When K3Cu3As2 (potassium copper arsenide) in R-3m (at a temperature of 300 K) is calculated with r2SCAN meta-GGA, the phonon thermal conductivity (κph) is 0.66 W/mK, the lattice thermal conductivity κ_pure of isotopically pure material is 0.66 W/mK, the lattice thermal conductivity at a grain size of 100 nm is 0.58 W/mK, the phonon thermal diffusivity Dph is 0.40 mm²/s, the volumetric heat capacity at constant volume is 1.63 MJ/(m³ K) and the heat-capacity-weighted anharmonic phonon linewidth as a percentage of frequency is 7.8.

When RbAgSe4 (rubidium silver selenide) in P212121 (at a temperature of 300 K) is calculated with r2SCAN+rVV10, the κL,a is 0.51 W/mK, the b-direction phonon thermal conductivity kph is 0.33 W/mK and the c-axis lattice thermal conductivity is 0.35 W/mK.